* inverse Heusler Fe2CrGa: r2SCAN nearest-neighbour Fe–Cr distance 2.54 angstrom, nearest-neighbour Fe–Ga distance 2.54 angstrom
* SiBPN4 in R3: r2SCAN n-type DOS effective mass 6.0 m₀, effective density of states for electrons at T = 300 K 3.7e+20 cm^-3, splitting between the lowest and second-lowest conduction bands 1.50 eV, hole effective mass mh* 1.3 m₀, m*_DOS,h 2.1 m₀, effective density of states in the valence band at 300 K 7.7e+19 cm^-3
* Y3Ru2 in P63/m: r2SCAN lightness (L*) 79, a* value 2, color parameter b* -2, CIE 1976 a,b chroma 3
* Cs2InSb in Amm2: r2SCAN+rVV10 shifted to the HSE06 gap theoretical excess of the optical onset over the energy gap 0.01 eV, E_onset (direct absorption, α = 10/μm) 1.37 eV, ideal solar cell efficiency for a 0.5 μm thick absorber with direct absorption only 18.2 %
* SrCu2O2 in I41/amd, H at an interstitial site (H_i): r2SCAN with HSE06 band edges number of unpaired electrons in the +1 charge state 0.00, number of unpaired electrons in the 0 charge state 1, number of unpaired electrons in the -1 charge state 0.00
* NaAg2ThCl8 in P2/m: r2SCAN+rVV10 nearest-neighbour Ag–Cl distance 2.51 angstrom, nearest-neighbour Th–Cl distance 2.66 angstrom, nearest-neighbour Na–Cl distance 2.72 angstrom
* Al8Si3C9 in R-3: r2SCAN enthalpy of formation 0.0 eV/atom
* β-aluminum titanate in Cmcm: r2SCAN phonon mean free path at 50% cumulative lattice thermal conductivity at 300 K (BTE, r2SCAN) 88.9 nm, relative weight of four-phonon processes in the scattering of heat-conducting phonons at 300 K (r2SCAN Boltzmann transport) 8.0 %
* AcPdRuO6 in P-31c: r2SCAN absolute value of the spin moment μS at the Ru site (SOC included) 1.52 Bohr magnetons
* Mg5Ag4In in P4/mmm: r2SCAN shear modulus 23.5 GPa, Young's modulus E 62.7 GPa, Poisson ratio 0.33, ρ 5.85 g/cm^3, K 63.1 GPa, universal elastic anisotropy (AU) 3.7
* ScRhAgAu in Pmmm: r2SCAN mean imaginary dielectric constant ε₂ due to interband transitions at wavelengths of 800 to 2500 nm 25
* TiW2O6F3 in P3m1: PBEsol K0 165 GPa
* antiperovskite Ca3SnO in Pm-3m, n-type carriers: HSE06 + SOC thermoelectric power (TEP) at 300 K with doping of 1e+18 per cubic centimetre -312 μV K⁻¹, thermoelectric power (TEP) at 300 K with doping of 1e+19 per cubic centimetre -141 μV K⁻¹, thermoelectric power (TEP) at 300 K with doping of 1e+20 per cubic centimetre -48 μV K⁻¹
* ordered Sc2Se0.5S2.5 in C2/m: r2SCAN + SOC (remark: The undoped crystal's own electrons and holes change the coefficient by 10 μV/K or more up to 10¹⁹ per cm³ at 600 K and up to 10²⁰ at 900 K, and the second set's often at heavier doping and lower temperature too. Those values, of which some even have their sign reversed, hang on the gap, and on giving electrons and holes the same relaxation time. r2SCAN usually makes a gap too narrow. HSE06 gives these bands a gap of 0.95 eV) Seebeck coefficient S of the undoped material at 300 K -295 μV K⁻¹, Seebeck coefficient S of the undoped material at 600 K -185 μV K⁻¹, Seebeck coefficient S of the undoped material at 900 K -145 μV K⁻¹
* ordered Hf0.5Zr0.5O2 in Pc, Hf vacancy neighboring an O vacancy (V_Hf–V_O), modeled as an ordered alloy: HSE06 metastable (-/2-) charge transition level above the VBM 1.31 eV, metastable (-/2-) charge transition level below the CBM 4.28 eV
* Sr2RhPuO6 in P21/c: r2SCAN nearest-neighbour Rh–O distance 2.04 angstrom, nearest-neighbour Pu–O distance 2.12 angstrom, nearest-neighbour Sr–O distance 2.52 angstrom
* LaCrO4 in I41/amd: r2SCAN+U average electron effective mass 3.80 m₀
* Cu2AlSeS2 in Cc: r2SCAN second-order elastic constant C11 127 GPa, second-order elastic constant C12 60.5 GPa, second-order elastic constant C13 53.6 GPa, second-order elastic constant C22 125 GPa, second-order elastic constant C23 56.3 GPa, second-order elastic constant C33 134 GPa
* ScAl2F9 in P-3m1: r2SCAN nearest-neighbour Al–F distance 1.79 angstrom, nearest-neighbour Sc–F distance 2.00 angstrom
* Sr2Ga3Sn in Fmmm: r2SCAN occupation n_4s per Ga atom 1.1, mean energy of the filled gallium 4s states measured from the Fermi level -6.90 eV, occupation n_4p per Ga atom 2.6, mean energy of the filled gallium 4p states measured from the Fermi level -2.52 eV, occupation n_5s per Sn atom 1.3, mean energy of the filled tin 5s states measured from the Fermi level -7.85 eV
* HfW2VC4 in I4/mmm: LDA (remark: doubtful: it includes the strain energy of another functional's geometry) enthalpy of formation -0.3 eV/atom
* PbCdSnTe3 in Imm2, (010) surface, 12.6 Å film: HSE06 theoretical energy band gap 0.4 eV
* YCuS2 in P212121, n-type carriers: r2SCAN + SOC peak relaxation-time-normalized power factor at 300 K with S at least 100 μV K⁻¹ in absolute value 3.5 ×10¹⁰ W/(m K² s)
* double perovskite cesium sodium lanthanum chloride: r2SCAN+rVV10 energy above the ground-state hull 17 meV per atom, E_coh per atom 4.01 eV/atom, ρ 3.29 g/cm^3; vs expt.: Cs2NaLaCl6 (elpasolite, Fm-3m): density 3.26 g/cm³ (single crystal, Ce-doped)